rev-vdW-DF2 gives Sr3ZnGe3Si2 in P-62m, no. 189 a DOS within ~0.2 eV of E_F of 0.328 states/eV per atom.

DFT (r2SCAN) predicts that MgY3C in Pm-3m, no. 221 has a DOS within ~0.2 eV of E_F of 1.235 states/eV per atom.

DFT (PBEsol) predicts that Sr2CuPd3P4 in P-4m2, no. 115 (+3% biaxial strain parallel to (001), zero out-of-plane strain) (remark: doubtful) has a DOS within ~0.2 eV of E_F of 0.394 states/eV per atom and a strain energy of 21.30 meV per atom.

r2SCAN+SOC gives Hf2Cu2GaSiAs2 in P-4m2 a DOS within ~0.2 eV of E_F of 0.230 states/eV per atom.